Calculated properties

Task: estimate the DFT (r2SCAN) result for Pt9Al2Sn [#123].
Answer: plasma energy ħω_p 2.89 eV, rms Fermi velocity ⟨v_F²⟩^(1/2) 2.96 ×10⁵ m/s, interconnect figure of merit ρλ 19.0 ×10⁻¹⁶ Ω m², smallest principal plasma frequency 2.11 eV, maximum plasma frequency 3.21 eV and best-axis ρλ 15.9 ×10⁻¹⁶ Ω m²

Q: What does r2SCAN+rVV10 give for Ca4ScSe5 [#139]?
A: The plasma energy ħω_p is 2.20 eV, the rms Fermi velocity ⟨v_F²⟩^(1/2) is 4.57 ×10⁵ m/s, the interconnect figure of merit ρλ is 48.4 ×10⁻¹⁶ Ω m², the smallest principal plasma frequency is 0.78 eV, the maximum plasma frequency is 2.63 eV and the best-axis ρλ is 34.2 ×10⁻¹⁶ Ω m².

Task: estimate the DFT (r2SCAN) result for BaMg3In2 [#194].
Answer: plasma energy ħω_p 3.93 eV, rms Fermi velocity ⟨v_F²⟩^(1/2) 5.86 ×10⁵ m/s, interconnect figure of merit ρλ 19.6 ×10⁻¹⁶ Ω m², smallest principal plasma frequency 3.90 eV, maximum plasma frequency 3.98 eV and best-axis ρλ 19.5 ×10⁻¹⁶ Ω m²

Task: estimate the DFT (r2SCAN) result for La5Rh15B4 [P4/mmm].
Answer: plasma energy ħω_p 3.21 eV, rms Fermi velocity ⟨v_F²⟩^(1/2) 2.87 ×10⁵ m/s, interconnect figure of merit ρλ 15.7 ×10⁻¹⁶ Ω m², smallest principal plasma frequency 2.44 eV, maximum plasma frequency 3.53 eV and best-axis ρλ 12.7 ×10⁻¹⁶ Ω m²

Task: estimate the DFT (r2SCAN) result for Mg2AuAl3 [#194].
Answer: plasma energy ħω_p 5.10 eV, rms Fermi velocity ⟨v_F²⟩^(1/2) 8.66 ×10⁵ m/s, interconnect figure of merit ρλ 17.5 ×10⁻¹⁶ Ω m², smallest principal plasma frequency 3.87 eV, maximum plasma frequency 5.61 eV and best-axis ρλ 14.7 ×10⁻¹⁶ Ω m²

Task: estimate the DFT (r2SCAN) result for CaLa3Rh2Si6 [#191].
Answer: plasma energy ħω_p 2.75 eV, rms Fermi velocity ⟨v_F²⟩^(1/2) 4.29 ×10⁵ m/s, interconnect figure of merit ρλ 29.8 ×10⁻¹⁶ Ω m², smallest principal plasma frequency 2.72 eV, maximum plasma frequency 2.82 eV and best-axis ρλ 24.6 ×10⁻¹⁶ Ω m²

Task: estimate the DFT (r2SCAN) result for FeCo5Ga6 [Immm].
Answer: plasma energy ħω_p 3.21 eV, rms Fermi velocity ⟨v_F²⟩^(1/2) 3.93 ×10⁵ m/s, interconnect figure of merit ρλ 20.2 ×10⁻¹⁶ Ω m², smallest principal plasma frequency 2.68 eV, maximum plasma frequency 3.62 eV and best-axis ρλ 15.8 ×10⁻¹⁶ Ω m²

Task: estimate the DFT (r2SCAN) result for ZrRh2IrB [#123].
Answer: plasma energy ħω_p 0.72 eV, rms Fermi velocity ⟨v_F²⟩^(1/2) 3.05 ×10⁵ m/s, interconnect figure of merit ρλ 321 ×10⁻¹⁶ Ω m², smallest principal plasma frequency 0.57 eV, maximum plasma frequency 0.95 eV and best-axis ρλ 181 ×10⁻¹⁶ Ω m²

Q: What does DFT (r2SCAN) give for Sr2Pd5Pt5 [#47]?
A: The plasma energy ħω_p is 4.39 eV, the rms Fermi velocity ⟨v_F²⟩^(1/2) is 4.59 ×10⁵ m/s, the interconnect figure of merit ρλ is 12.5 ×10⁻¹⁶ Ω m², the smallest principal plasma frequency is 3.75 eV, the maximum plasma frequency is 4.85 eV and the best-axis ρλ is 9.15 ×10⁻¹⁶ Ω m².

Q: What does DFT (r2SCAN) give for Mg5Au4Al4 [#87]?
A: The plasma energy ħω_p is 5.75 eV, the rms Fermi velocity ⟨v_F²⟩^(1/2) is 8.75 ×10⁵ m/s, the interconnect figure of merit ρλ is 13.9 ×10⁻¹⁶ Ω m², the smallest principal plasma frequency is 5.22 eV, the maximum plasma frequency is 6.69 eV and the best-axis ρλ is 11.3 ×10⁻¹⁶ Ω m².

Task: estimate the r2SCAN+rVV10 result for Ca4AlN [#63].
Answer: plasma energy ħω_p 1.92 eV, rms Fermi velocity ⟨v_F²⟩^(1/2) 3.16 ×10⁵ m/s, interconnect figure of merit ρλ 47.4 ×10⁻¹⁶ Ω m², smallest principal plasma frequency 0.60 eV, maximum plasma frequency 2.95 eV and best-axis ρλ 22.9 ×10⁻¹⁶ Ω m²

Q: What does r2SCAN+rVV10 give for SnAsSe3 [#186]?
A: The plasma energy ħω_p is 2.66 eV, the rms Fermi velocity ⟨v_F²⟩^(1/2) is 3.58 ×10⁵ m/s, the interconnect figure of merit ρλ is 25.9 ×10⁻¹⁶ Ω m², the smallest principal plasma frequency is 2.54 eV, the maximum plasma frequency is 2.89 eV and the best-axis ρλ is 21.9 ×10⁻¹⁶ Ω m².

Task: estimate the DFT (r2SCAN) result for Y2Fe3Ir2B4 [#69].
Answer: plasma energy ħω_p 1.38 eV, rms Fermi velocity ⟨v_F²⟩^(1/2) 2.55 ×10⁵ m/s, interconnect figure of merit ρλ 72.0 ×10⁻¹⁶ Ω m², smallest principal plasma frequency 1.07 eV, maximum plasma frequency 1.74 eV and best-axis ρλ 52.6 ×10⁻¹⁶ Ω m²

Task: estimate the DFT (r2SCAN) result for Mg2Ge [#129].
Answer: plasma energy ħω_p 3.89 eV, rms Fermi velocity ⟨v_F²⟩^(1/2) 6.49 ×10⁵ m/s, interconnect figure of merit ρλ 23.0 ×10⁻¹⁶ Ω m², smallest principal plasma frequency 2.85 eV, maximum plasma frequency 4.32 eV and best-axis ρλ 19.2 ×10⁻¹⁶ Ω m²

Task: estimate the DFT (r2SCAN) result for ZrFeCo2 [R-3m].
Answer: plasma energy ħω_p 2.66 eV, rms Fermi velocity ⟨v_F²⟩^(1/2) 1.89 ×10⁵ m/s, interconnect figure of merit ρλ 15.9 ×10⁻¹⁶ Ω m², smallest principal plasma frequency 2.56 eV, maximum plasma frequency 2.84 eV and best-axis ρλ 13.8 ×10⁻¹⁶ Ω m²

Task: estimate the DFT (r2SCAN) result for Sc2PdGe [Fm-3m].
Answer: plasma energy ħω_p 4.20 eV, rms Fermi velocity ⟨v_F²⟩^(1/2) 4.98 ×10⁵ m/s and interconnect figure of merit ρλ 14.7 ×10⁻¹⁶ Ω m²

Q: What does DFT (r2SCAN) give for BaCa2Mg2Ga2 [#166]?
A: The plasma energy ħω_p is 1.98 eV, the rms Fermi velocity ⟨v_F²⟩^(1/2) is 3.55 ×10⁵ m/s, the interconnect figure of merit ρλ is 49.7 ×10⁻¹⁶ Ω m², the smallest principal plasma frequency is 1.79 eV, the maximum plasma frequency is 2.07 eV and the best-axis ρλ is 44.3 ×10⁻¹⁶ Ω m².

Task: estimate the DFT (r2SCAN) result for CePdCd [#189].
Answer: plasma energy ħω_p 3.05 eV, rms Fermi velocity ⟨v_F²⟩^(1/2) 3.07 ×10⁵ m/s, interconnect figure of merit ρλ 17.9 ×10⁻¹⁶ Ω m², smallest principal plasma frequency 2.75 eV, maximum plasma frequency 3.57 eV and best-axis ρλ 12.3 ×10⁻¹⁶ Ω m²

Q: What does DFT (r2SCAN) give for Sr4InBi [Pmmn]?
A: The plasma energy ħω_p is 0.98 eV, the rms Fermi velocity ⟨v_F²⟩^(1/2) is 3.85 ×10⁵ m/s, the interconnect figure of merit ρλ is 205 ×10⁻¹⁶ Ω m², the smallest principal plasma frequency is 0.87 eV, the maximum plasma frequency is 1.13 eV and the best-axis ρλ is 163 ×10⁻¹⁶ Ω m².

Task: estimate the DFT (r2SCAN) result for MgZn6Ga6 [P6/mmm].
Answer: plasma energy ħω_p 7.01 eV, rms Fermi velocity ⟨v_F²⟩^(1/2) 10.4 ×10⁵ m/s, interconnect figure of merit ρλ 11.3 ×10⁻¹⁶ Ω m², smallest principal plasma frequency 6.85 eV, maximum plasma frequency 7.32 eV and best-axis ρλ 10.7 ×10⁻¹⁶ Ω m²

Task: estimate the r2SCAN+rVV10 result for OsBr2Cl8 [#12].
Answer: plasma energy ħω_p 0.61 eV, rms Fermi velocity ⟨v_F²⟩^(1/2) 1.42 ×10⁵ m/s, interconnect figure of merit ρλ 235 ×10⁻¹⁶ Ω m², smallest principal plasma frequency 0.13 eV, maximum plasma frequency 0.96 eV and best-axis ρλ 104 ×10⁻¹⁶ Ω m²

Task: estimate the DFT (r2SCAN) result for TaMn2Al5 [#139].
Answer: plasma energy ħω_p 3.59 eV, rms Fermi velocity ⟨v_F²⟩^(1/2) 3.73 ×10⁵ m/s, interconnect figure of merit ρλ 15.5 ×10⁻¹⁶ Ω m², smallest principal plasma frequency 3.32 eV, maximum plasma frequency 3.71 eV and best-axis ρλ 14.3 ×10⁻¹⁶ Ω m²

Task: estimate the DFT (r2SCAN) result for Ti3Sb2 [#62].
Answer: plasma energy ħω_p 1.20 eV, rms Fermi velocity ⟨v_F²⟩^(1/2) 1.45 ×10⁵ m/s, interconnect figure of merit ρλ 52.7 ×10⁻¹⁶ Ω m², smallest principal plasma frequency 1.15 eV, maximum plasma frequency 1.22 eV and best-axis ρλ 51.9 ×10⁻¹⁶ Ω m²

Task: estimate the r2SCAN+U result for La2FeO5 [#62].
Answer: plasma energy ħω_p 0.44 eV, rms Fermi velocity ⟨v_F²⟩^(1/2) 1.15 ×10⁵ m/s, interconnect figure of merit ρλ 347 ×10⁻¹⁶ Ω m², smallest principal plasma frequency 0.16 eV, maximum plasma frequency 0.61 eV and best-axis ρλ 215 ×10⁻¹⁶ Ω m²